Simulation summary

Within PBE, diamond-cubic germanium (#227) is found to have a unit cell volume (8 atoms) of 191.1 Å³.
Al<sub>16</sub>Ti<sub>7</sub>NbO<sub>40</sub> (#42) was studied in r2SCAN, where its unit cell volume (Z = 4) equals 2619 Å³.
Cu<sub>10</sub>Ge<sub>3</sub> (#173) was studied in r2SCAN, where its unit cell volume (26 atoms) equals 325.5 Å³.
ZrNiGeSi2 (Cmmm) was studied in PBE, where its unit cell volume (20 atoms) equals 316.4 Å³.
Within PBEsol+D3(BJ), ZnCdS<sub>2</sub> (#115) is found to have a unit cell volume of 84.75 Å³ and a number of formula units Z of 1.
Within PBE, gray arsenic is found to have a unit cell volume (hexagonal axes, 6 atoms) of 136.4 Å³ and a volume per atom of 22.74 Å³.
MnRu14Rh (P4/mmm) was studied in r2SCAN, where its unit cell volume equals 216.6 Å³ and its number of atoms in the cell equals 16.
Y2TiN2 (P1) was studied in r2SCAN, where its unit cell volume (60 atoms) equals 934.2 Å³ and its volume per atom equals 15.57 Å³.
CsCdSb (#198) was studied in PBE, where its unit cell volume equals 500.2 Å³ and its number of atoms in the cell equals 12.
MgZrIrAl (#216) was studied in rSCAN, where its unit cell volume (16 atoms) equals 264.2 Å³.
Within r2SCAN, Ta<sub>2</sub>N (ditantalum nitride) (#162) is found to have a unit cell volume of 119.5 Å³ and a number of atoms in the cell of 9.
Cu(CO)(N2)(BF4) (Cm) was studied in r²SCAN+U+rVV10, where its unit cell volume (20 atoms) equals 317.0 Å³.
Y<sub>3</sub>Al<sub>4</sub> (#71) was studied in PBEsol, where its unit cell volume (14 atoms) equals 312.6 Å³ and its volume per atom equals 22.33 Å³.
Within PET-OMat-S (machine-learned potential), NbCu<sub>2</sub> (#71) (remark: doubtful: it relaxed to a cell whose proportions differ from the given one's by over 8%) is found to have a unit cell volume of 84.14 Å³ and a number of formula units Z of 2.
Within PET-OMAD-S+D3(BJ) (machine-learned potential), SrPbHfTiO<sub>6</sub> (#47) is found to have a unit cell volume of 126.2 Å³, a number of formula units Z of 1 and a volume per atom of 12.62 Å³.
Within PET-OMat-S (machine-learned potential), AgGaS<sub>2</sub> (silver gallium sulfide) (#156) is found to have a unit cell volume (Z = 1) of 77.82 Å³.
Within r²SCAN+rVV10, Cd3Sb2Se6 (I-43m) is found to have a unit cell volume of 1401 Å³, a number of formula units Z of 4 and a volume per atom of 31.83 Å³.
Sr<sub>2</sub>NiPdIn<sub>2</sub> (#31) was studied in r2SCAN, where its unit cell volume (Z = 2) equals 289.8 Å³.
Within r2SCAN, Li3SrAg2 (P6/mmm) is found to have a unit cell volume (Z = 1) of 132.2 Å³.
Rb<sub>2</sub>GeH<sub>5</sub>F (#107) was studied in r2SCAN, where its unit cell volume (18 atoms) equals 283.2 Å³.
Within r²SCAN+U, NaCaMnTiSi2O8F (P21/c) is found to have a unit cell volume (Z = 4) of 703.2 Å³.
Mg<sub>8</sub>PdIn<sub>2</sub> (#139) was studied in r2SCAN, where its unit cell volume (22 atoms) equals 473.2 Å³.
Rb<sub>2</sub>GeF<sub>2</sub>Cl<sub>4</sub> (#12) was studied in r²SCAN0, where its unit cell volume (Z = 2) equals 454.7 Å³.
SrAs<sub>2</sub>P (#12) was studied in r2SCAN, where its unit cell volume (Z = 4) equals 391.4 Å³ and its volume per atom equals 24.46 Å³.
Al<sub>2</sub>AsSb (#25) was studied in PBEsol, where its unit cell volume (12 atoms) equals 311.6 Å³.
Within r²SCAN+SOC, Mg<sub>2</sub>WPd<sub>9</sub> (#123) is found to have a unit cell volume (Z = 1) of 181.1 Å³ and a volume per atom of 15.09 Å³.
Within PET-MAD-S 1.6 (machine-learned potential), Zn<sub>4</sub>Si<sub>3</sub>GeN<sub>8</sub> (#1) is found to have a unit cell volume of 168.6 Å³ and a number of formula units Z of 1.
Within LDA, AlB3N4 (P-6m2) is found to have a unit cell volume (8 atoms) of 79.58 Å³.
Within r2SCAN, rock-salt lanthanum nitride is found to have a unit cell volume (8 atoms) of 149.3 Å³.
YbSn<sub>3</sub> (#221) was studied in r2SCAN, where its unit cell volume equals 102.7 Å³ and its number of formula units Z equals 1.
Within PET-OMat-S (machine-learned potential), GaAl<sub>2</sub>BN<sub>4</sub> (#44) is found to have a unit cell volume of 166.0 Å³ and a number of formula units Z of 2.
Within HSE06, InGa<sub>5</sub>As<sub>3</sub>Sb<sub>3</sub> (#156) is found to have a unit cell volume (12 atoms) of 320.7 Å³.